First-principles data

Task: estimate the DFT (r2SCAN) result for a (1 1 1) slab of Ni₂₀Fe₃B₆ (No. 225) (remark: on (111), O next to Fe and Ni, H to Ni).
Answer: H₂O dissociated-state energy with the fragments next to each other (r2SCAN meta-GGA) -1.09 eV

Task: estimate the DFT (r2SCAN) result for Ru-99 Mossbauer data on Ru₄FeHf₃ (No. 123).
Answer: average Mössbauer isomer shift (IS) referenced to ruthenium metal -0.14 mm/s

Task: estimate the DFT (PBEsol) result for Sn₇BaP₁₀ (No. 1) (remark: doubtful).
Answer: orientationally averaged effective hole mass (harmonic average) 0.617 m₀

Task: estimate the DFT (r2SCAN) result for Mg3Ag2Ga3 (Cmcm).
Answer: absorptive part of the interband relative permittivity at 3 eV 12 and absorptive part of the interband relative permittivity at 5 eV 2.4

Task: estimate the r2SCAN+rVV10 result for Ba2MnScTe5 (Cmc21).
Answer: electron occupation of the 5s subshell per tellurium atom 1.8, tellurium 5s band centre (filled states only, Fermi level at zero) -10.27 eV, electron occupation of the 5p subshell per tellurium atom 5.0 and tellurium 5p band centre (filled states only, Fermi level at zero) -1.82 eV

Q: What does DFT (r2SCAN) give for Al₂Pt₉Mo (No. 123)?
A: The formation energy from the elements is -0.57 eV per atom.

Task: estimate the hybrid DFT (HSE06) result for TiLiF₄ (No. 65).
Answer: theoretical energy gap 3.70 eV

Q: What does SOGGA give for Mo₃TiS₂Se₄Te₂ (No. 156)?
A: The magnetic moment per atom is 0.02 Bohr magnetons per atom.

Q: What does DFT (PBEsol) give for GaAg₂Sr (No. 166) (ε_[11̄00] = -1.6%, uniaxial) (remark: without LO-TO splitting)?
A: The highest phonon wavenumber at q = 0 (without LO–TO splitting) is 184 cm-1.

Task: estimate the DFT (r2SCAN) result for ScZr3In4 (P4/mmm).
Answer: ρ × λ (worst axis) 27.0 ×10⁻¹⁶ Ω m² and transport spin polarization Pt 2 %

Q: What does HSE06 on a learned potential's paths give for migration of the tellurium interstitial in rhombohedral Bi₂Te₃ (No. 166) (path: the easiest)?
A: The diffusion energy barrier is 0.86 eV.

Task: estimate the DFT (r2SCAN) result for Ga₂VTi₈ (No. 71).
Answer: shortest Ti–V bond length 2.44 Å, shortest Ti–Ti distance 2.69 Å and shortest Ti–Ga bond length 2.77 Å